Calculations on GeSe3 in Cmce with r2SCAN+rVV10 yield a ΔHf of -0.2 eV atom⁻¹.

With r2SCAN with HSE06 band edges, we obtain for Ta on Ni's site in Ta2Ni3S8 in Pbam (site 4g at 0.15 0.27 0, in the growth that favours it most) (remark: further charges may be stable) a defect formation energy at the valence band maximum (q = +3) of 0.93 eV and a defect formation energy at the valence band maximum (q = +1) of 0.43 eV.

Calculations on RbCeSe2(10-11) in R-3m, rhombohedral (top layer half a layer of Rb, then Se, from the bulk band edges) with r2SCAN+rVV10 yield a surface ionization energy of 3.1 eV.

With DFT (r2SCAN), we obtain for RbSbB2O6 in Pmn2_1, orthorhombic a refractive index for light polarized along the a axis of 1.683, an index of refraction for b-polarized light of 1.627 and a refractive index for light polarized along the c axis of 1.693.

With DFT (r2SCAN), we obtain for ZrNbCN in P6_3mc, hexagonal a mass per unit volume of 7.47 g cm⁻³, an energy relative to competing phases of 17 meV per atom, a cohesive energy Ec of 7.40 eV atom⁻¹ and an electronic density of states at the Fermi level N(EF) of 0.02 per eV per atom.

With DFT (r2SCAN), we obtain for Y2Ni2Sn(011) in Immm, orthorhombic (top layer half a layer of Sn, then YNi) an outward relaxation of surface Sn atoms relative to the slab center of -0.09 Å.

With r2SCAN+rVV10, we obtain for Pnma NiGe(001) on Cmcm TlI(010) a shortest nearest-neighbour distance across the interface of 2.83 Å and an interfacial dipole shift of 0.753 eV.

Calculations on amorphous Ge20Se48Te32 with r2SCAN+rVV10 (remark: a learned potential made the glass) yield a harmonic heat capacity at 500 K of 0.263 J/(g K) and a harmonic heat capacity at 600 K of 0.264 J/(g K).

With RPBE, we obtain for the (010) surface of Y4GaTe3 in Cmcm a RPBE-calculated nitrogen adsorption energy ΔE_N* of 0.76 eV.

With r2SCAN+rVV10, we obtain for Mg3ZnPo4 in P-43m, cubic a conduction-band effective mass of 0.10 m₀.

Calculations on Fe2RhAu in P4/mmm, tetragonal with DFT (r2SCAN) (remark: metallic, and in good metals electrons carry most of the heat) yield a bulk modulus divided by modulus of rigidity of 2.56, a P-wave velocity VP of 4.84 km/s, a transverse sound velocity of 2.45 km/s, an average sound velocity of 2.75 km/s, a Debye temperature (ΘD) of 339 K and a κ_min of 0.93 W/m·K.

Calculations on amorphous Hf62Sr23Lu15 oxide with r2SCAN+rVV10 (remark: a learned potential made the glass) yield a mass density ρm of 8.234 g cm⁻³, an elastic modulus of 123.092 GPa, an average number of nearest neighbors per cation of 6.332, an average bond length d_avg of 2.249 Å and a formation energy of -3.668 eV atom⁻¹.